DFT results

- P4/mmm NbRu(111) on Cmc21 MoP2(111): r2SCAN+rVV10 work of separation 4.10 J/m², shortest distance across 2.30 Å, contact potential -0.386 eV
- orthorhombic BaZn2Si2O7 (Cmcm), (111) surface, terminated by Ba over 2 O, from the bulk band edges: DFT (r2SCAN) surface ionization energy 5.74 eV
- LaPd8Ga4 (I4/mmm): DFT (r2SCAN) mean Bader basin volume (La) 19.5 Å³, mean Bader basin volume (Pd) 17.6 Å³, mean Bader basin volume (Ga) 12.4 Å³
- monoclinic CaCeAg2Cl8 (P2/m): r2SCAN+rVV10 energy above hull 40 meV/atom, cohesive energy 3.80 eV/atom, density 3.56 g/cm³
- orthorhombic Mn5Ga3Ge2 (Cmcm): DFT (r2SCAN) elastic constant (C44) 55.2 GPa, elastic constant (C55) 66.7 GPa, elastic constant (C66) 43.7 GPa
- monoclinic Ba3Fe2Ge4O14 (C2): hybrid DFT (HSE06) free path beyond which half of the heat is carried at 300 K by the Boltzmann equation in HSE06 22.5 nm, share of the heat-carrying phonons' scattering that is by four-phonon collisions at 300 K by the Boltzmann equation in HSE06 8.5 %
- C28H22N2O18Sm2 (P-1): r2SCAN+rVV10 bulk modulus 32 GPa
- Au3Ag (Cmmm), Li substituting for Ag, 1 in 8: r2SCAN+SOC (remark: doubtful: it includes the strain energy of another functional's geometry) substitution energy -1.07 eV
- B27 TiSi: HSE06 + spin-orbit coupling undoped carriers of each sign (300 K) 5.4e+20 per cm³, undoped carriers of each sign (600 K) 6.7e+20 per cm³, undoped carriers of each sign (900 K) 8.7e+20 per cm³
- TaVIr2 (I4mm): DFT (PBEsol) density of states within about 0.4 eV of the Fermi level 0.936 states/eV per atom
- HgCdTe2 (P3m1), (10-12) surface, ending in half a plane of Cd over Te: r2SCAN+rVV10 mean surface energy 0.39 J/m², filled surface states above valence top 0.20 eV, mean tensile surface stress averaged over directions 0.3 N/m
- orthorhombic TaZr2 (Cmmm): DFT (PBEsol) (remark: without LO-TO splitting) highest zone-center phonon 183 cm⁻¹
- Ag3InF6 (R-3c): hybrid DFT (HSE06) theoretical band gap 2.85 eV
- orthorhombic Bi3RhO7 (C2221), (110) surface, terminated by 2 Bi over 2 O: DFT (r2SCAN) outer atoms move out from slab middle (Bi) -0.21 Å
- Heusler ScPd2In, (110) surface, 6.9-Å-thick slab: rVV10 density of states within about 0.2 eV of the Fermi level 0.687 states/eV per atom
- WMo3S2Te6 (Imm2), +1.5% biaxial strain in the (010) plane: hybrid DFT (HSE06) theoretical smallest direct gap 0.712 eV
- tetragonal LaPd2Zn4 (P42/mnm): DFT (r2SCAN) colour CIELAB (L*) 80, colour CIELAB (a*) 1, colour CIELAB (b*) 3, colour CIELAB (C*) 3
- monoclinic YSc3O (P21/c): DFT (r2SCAN) bulk modulus 68 GPa
- monoclinic Sc2BiSbTe6 (Cm), free-standing 2D crystal, N = 2 layers: HSE06+D3 (remark: doubtful) surface electron affinity 4.31 eV
- orthorhombic NH4CoPO4·H2O (Pmn21), (100) surface, terminated by O over 2 H: r2SCAN+U+rVV10 tensile surface stress averaged over directions -0.1 N/m
- antiperovskite Mn4N (Pm-3m), under 6 GPa pressure: PBEsol+SOC density of states within about 0.2 eV of the Fermi level 1.350 states/eV per atom, largest spin moment on one atom 3.483 μB, largest orbital moment on one atom, in size 0.004 μB; vs measured: Mn4N (perovskite type, Pm-3m) at ambient pressure: ordered moment 0.9 μB (for Mn, Mn(f) site, antiparallel to Mn(e))
- monoclinic Sc8MnZn2 (C2/m): DFT (r2SCAN) (remark: metallic, and in good metals electrons carry most of the heat) bulk over shear modulus 2.04, longitudinal sound speed 5.18 km/s, transverse sound speed 2.82 km/s, mean sound speed 3.15 km/s, Debye temperature 338 K, minimum lattice thermal conductivity 0.78 W/(m K)
- cubic MgZrNi2 (Fm-3m), shear strain of +0.75% between the [001] and [110] directions: EAM (force field) lowest optical phonon at the zone centre (negative if imaginary) 166.6 cm⁻¹
- tetragonal Li3MgHf8Zr4N16 (I4/mmm): DFT (PBEsol) formation energy -1.72 eV per atom